Computed values

InO₈ScW₂ in No. 164 by v2-sregTM -> electron effective mass 1.25 mₑ
F₁₂KLi₃Ni₄ in No. 204 by r²SCAN+U -> electron effective mass 8.80 mₑ